First-principles data

caesium sulfate (Cs₂SO₄) [Pnma], hydrogen interstitial (Hᵢ), in the growth regime where the defect forms most readily by r2SCAN with HSE06 band edges => formation energy with the Fermi level at midgap 1.89 eV